Calculated properties

magnesium tantalum vanadium oxide Mg2Ta2VO8 [C2/c], 600 K by r2SCAN+U -> cubic anharmonic force as a percentage of the harmonic force at classical thermal displacements 22, percentage contribution of four-phonon processes to the scattering of heat-carrying phonons 9, percentage of lattice thermal conductivity from wave-like tunnelling 24
strontium magnesium silicide SrMg3Si2 [C2/m], 300 K by r2SCAN -> cubic anharmonic force as a percentage of the harmonic force at classical thermal displacements 20, percentage contribution of four-phonon processes to the scattering of heat-carrying phonons 5, percentage of lattice thermal conductivity from wave-like tunnelling 12
manganese(II) orthovanadate [Cmce], 600 K by r2SCAN+U -> cubic anharmonic force as a percentage of the harmonic force at classical thermal displacements 23, percentage contribution of four-phonon processes to the scattering of heat-carrying phonons 11, percentage of lattice thermal conductivity from wave-like tunnelling 28
Cd3ZnTe4 [I-42m], at 300 K by r2SCAN+rVV10 -> cubic anharmonic force as a percentage of the harmonic force at classical thermal displacements 23, percentage contribution of four-phonon processes to the scattering of heat-carrying phonons 27, percentage of lattice thermal conductivity from wave-like tunnelling 3
Ni2MgAsO6 [P1], 300 K by r2SCAN+U -> cubic anharmonic force as a percentage of the harmonic force at classical thermal displacements 13, percentage contribution of four-phonon processes to the scattering of heat-carrying phonons 3, percentage of lattice thermal conductivity from wave-like tunnelling 2
InBa4SbO8 [Cmmm], 300 K by r2SCAN -> cubic anharmonic force as a percentage of the harmonic force at classical thermal displacements 16, percentage contribution of four-phonon processes to the scattering of heat-carrying phonons 14, percentage of lattice thermal conductivity from wave-like tunnelling 8
scandium aluminum tungsten oxide ScAlWO6 [P-31c], 300 K by r2SCAN -> cubic anharmonic force as a percentage of the harmonic force at classical thermal displacements 14, percentage contribution of four-phonon processes to the scattering of heat-carrying phonons 4, percentage of lattice thermal conductivity from wave-like tunnelling 7
nickel uranium oxide NiU2O6 [P321], 300 K by r2SCAN+U -> cubic anharmonic force as a percentage of the harmonic force at classical thermal displacements 14, percentage contribution of four-phonon processes to the scattering of heat-carrying phonons 3, percentage of lattice thermal conductivity from wave-like tunnelling 9
barium copper scandium oxide Ba3Cu3Sc4O12 [I4/mcm], 600 K by r2SCAN -> cubic anharmonic force as a percentage of the harmonic force at classical thermal displacements 22, percentage contribution of four-phonon processes to the scattering of heat-carrying phonons 19, percentage of lattice thermal conductivity from wave-like tunnelling 47
half-Heusler SnAuEr, 300 K by r2SCAN -> cubic anharmonic force as a percentage of the harmonic force at classical thermal displacements 16, percentage contribution of four-phonon processes to the scattering of heat-carrying phonons 7, percentage of lattice thermal conductivity from wave-like tunnelling 1
copper magnesium oxide Cu2Mg11O13 [C2/m], 600 K by r2SCAN -> cubic anharmonic force as a percentage of the harmonic force at classical thermal displacements 19, percentage contribution of four-phonon processes to the scattering of heat-carrying phonons 15, percentage of lattice thermal conductivity from wave-like tunnelling 19
YNaGeO4 [Pnma], 600 K by r2SCAN -> cubic anharmonic force as a percentage of the harmonic force at classical thermal displacements 22, percentage contribution of four-phonon processes to the scattering of heat-carrying phonons 11, percentage of lattice thermal conductivity from wave-like tunnelling 20
silver beryllium tin sulfide Ag2BeSnS4 [I-4], 300 K by r2SCAN -> cubic anharmonic force as a percentage of the harmonic force at classical thermal displacements 21, percentage contribution of four-phonon processes to the scattering of heat-carrying phonons 30, percentage of lattice thermal conductivity from wave-like tunnelling 11
NbCu3Te2Se2 [Cmm2], 300 K by r2SCAN+rVV10 -> cubic anharmonic force as a percentage of the harmonic force at classical thermal displacements 19, percentage contribution of four-phonon processes to the scattering of heat-carrying phonons 9, percentage of lattice thermal conductivity from wave-like tunnelling 1
thallium cobalt protactinium sulfide TlCoPaS3 [Cmcm], 300 K by r2SCAN -> cubic anharmonic force as a percentage of the harmonic force at classical thermal displacements 22, percentage contribution of four-phonon processes to the scattering of heat-carrying phonons 21, percentage of lattice thermal conductivity from wave-like tunnelling 8
barium silver arsenide Ba2AgAs [Fm-3m], 300 K by r2SCAN+rVV10 -> cubic anharmonic force as a percentage of the harmonic force at classical thermal displacements 24, percentage contribution of four-phonon processes to the scattering of heat-carrying phonons 13, percentage of lattice thermal conductivity from wave-like tunnelling 8
barium calcium gallium phosphide Ba2CaGa2P4 [C2/m], 300 K by r2SCAN+rVV10 -> cubic anharmonic force as a percentage of the harmonic force at classical thermal displacements 20, percentage contribution of four-phonon processes to the scattering of heat-carrying phonons 6, percentage of lattice thermal conductivity from wave-like tunnelling 4
calcium magnesium bismuth nitride Ca2MgBiN [P4/mmm], 600 K by r2SCAN -> cubic anharmonic force as a percentage of the harmonic force at classical thermal displacements 22, percentage contribution of four-phonon processes to the scattering of heat-carrying phonons 22, percentage of lattice thermal conductivity from wave-like tunnelling 10
V2O3 [P-1], at 600 K by r2SCAN+U -> cubic anharmonic force as a percentage of the harmonic force at classical thermal displacements 22, percentage contribution of four-phonon processes to the scattering of heat-carrying phonons 7, percentage of lattice thermal conductivity from wave-like tunnelling 8
CaAlGeF [P4/nmm], at 600 K by r2SCAN -> cubic anharmonic force as a percentage of the harmonic force at classical thermal displacements 28, percentage contribution of four-phonon processes to the scattering of heat-carrying phonons 17, percentage of lattice thermal conductivity from wave-like tunnelling 9
demicheleite-(I) (bismuth thioiodide) [Pnma], 600 K by r2SCAN+rVV10 -> cubic anharmonic force as a percentage of the harmonic force at classical thermal displacements 26, percentage contribution of four-phonon processes to the scattering of heat-carrying phonons 24, percentage of lattice thermal conductivity from wave-like tunnelling 16
phosphoric anhydride [Fdd2], 300 K by r2SCAN -> cubic anharmonic force as a percentage of the harmonic force at classical thermal displacements 13
HfTiN2 [P4/mmm], at 300 K by r2SCAN -> cubic anharmonic force as a percentage of the harmonic force at classical thermal displacements 13, percentage contribution of four-phonon processes to the scattering of heat-carrying phonons 15, percentage of lattice thermal conductivity from wave-like tunnelling 0.00
Mg2Ga2Se2S3 [P-3m1], at 300 K by r2SCAN+rVV10 -> cubic anharmonic force as a percentage of the harmonic force at classical thermal displacements 19, percentage contribution of four-phonon processes to the scattering of heat-carrying phonons 7, percentage of lattice thermal conductivity from wave-like tunnelling 2